## Ac2N2NpTe2 (C2/m)
r2SCAN+rVV10 results
elastic shear modulus: 35.7 GPa
Young modulus: 90.5 GPa
Poisson's coefficient ν: 0.27
density ρ: 8.77 g/cm^3
inverse volume compressibility: 64.5 GPa
universal elastic anisotropy (AU): 0.31